Calculated properties

* tetragonal PbZrO<sub>4</sub> [P-42<sub>1</sub>m]: r2SCAN+rVV10 magnetic moment 0.00 μB/formula unit
* orthorhombic SrMn<sub>2</sub>Si<sub>2</sub> [Fmmm]: hybrid DFT (HSE06) (remark: another spin order may be lower) total magnetic moment 8.44 μB/formula unit
* monoclinic Ti<sub>2</sub>V<sub>4</sub>Fe<sub>3</sub>C<sub>3</sub> [C2/c]: DFT (r2SCAN) magnetic moment 5.23 μB per formula unit
* Ag2 F6 Ru1 [P4/mnc]: DFT (r2SCAN) total magnetic moment 0.00 μB/formula unit
* triclinic AuZn<sub>16</sub>Ge<sub>8</sub>Si<sub>8</sub>As<sub>31</sub> [P1]: hybrid DFT (HSE06) total spin moment per formula unit 0.00 μB
* MoWFe8 [Cmmm]: DFT (LDA) (remark: another spin order may be lower) net magnetic moment 16.80 μB/formula unit
* orthorhombic TiCrMn [Amm2]: DFT (r2SCAN) net moment m per formula unit 0.00 Bohr magnetons
* tetragonal MoWCoNi<sub>4</sub>Cu [I4mm]: DFT (r2SCAN) (remark: another spin order may be lower) net moment per formula unit 4.02 μB
* cubic Fe<sub>2</sub>GeO<sub>4</sub> [Fd-3m]: r2SCAN+rVV10 net magnetic moment 8.00 μB/formula unit
* trigonal Mn<sub>2</sub>ZnAs<sub>2</sub> [P-3m1]: optB88-vdW (remark: in its own antiferromagnetic order) total magnetization 0.00 μB per formula unit
* tetragonal Nb<sub>2</sub>MnFeIr<sub>2</sub>Al<sub>2</sub> [P-4m2]: HISS (remark: doubtful: the cells may be in different spin or electronic states, so their differences needn't come from the stated change; another spin order may be lower) net magnetic moment 1.00 μB per formula unit
* monoclinic Mg<sub>4</sub>ZnO<sub>5</sub> [C2/m]: r2SCAN+rVV10 magnetic moment per formula unit 0.00 μB
* HfCo4Sn [F-43m]: DFT (r2SCAN) net magnetic moment 6.02 μB per formula unit
* HCrO2 [Pnma]: PBE+U (remark: other calculations of this phase find no net moment) net moment m per formula unit 3.0 Bohr magnetons
* monoclinic Cu<sub>5</sub>NbO<sub>4</sub> [P2<sub>1</sub>/c]: DFT (r2SCAN) (remark: the magnetic order is undecided) total spin moment 0.46 μB per formula unit
* tetragonal Sb<sub>2</sub>TaMoO<sub>8</sub> [I-4]: AM05 (remark: another spin order may be lower) magnetic moment 0.97 μB per formula unit
* K2Sb4S7 [C2/c]: DFT (r2SCAN) total magnetic moment 0.00 μB per formula unit
* tetragonal Li<sub>2</sub>Pd<sub>2</sub>H [P4/mmm]: DFT (r2SCAN) total magnetic moment 0.00 μB/formula unit
* monoclinic SrV<sub>8</sub>O<sub>20</sub> [P2]: hybrid DFT (HSE06) magnetic moment 0.00 μB per formula unit
* cubic CoAu<sub>3</sub> [Pm-3m]: DFT (PBE) (remark: not the ground state) net moment m per formula unit 1.92 Bohr magnetons
* triclinic CoCrV<sub>4</sub>O<sub>12</sub> [P1]: r2SCAN+U total magnetization 1.00 μB per formula unit
* monoclinic Y<sub>2</sub>MoO<sub>5</sub> [P2/m]: DFT (r2SCAN) magnetic moment 0.00 μB/formula unit
* monoclinic Ag<sub>4</sub>ICl<sub>5</sub> [C2/m]: DFT (r2SCAN) net magnetic moment 0.00 μB per formula unit
* orthorhombic PdNi [Imma]: DFT (LDA) (remark: another spin order may be lower) net magnetic moment 1.07 μB/formula unit